DFT results

Sr2IrPt3Sn4 (P-4m2) was studied in r2SCAN meta-GGA, where its energy above the ground-state hull equals 18 meV per atom, its cohesive energy (E$_{coh}$) equals 4.84 eV atom⁻¹, its electronic density of states at the Fermi level N(E$_{F}$) equals 0.50 per eV per atom, its bare electronic specific heat coefficient γ equals 11.8 mJ/(mol K²), its D$_{calc}$ equals 10.4 g/cm^3 and its formation energy with SOC equals -0.735 eV atom⁻¹.